Simulation summary

## Sc3NiPt2 (P-3m1), (10-11) surface, no spin
r2SCAN results
E_surf: 1.42 J m⁻²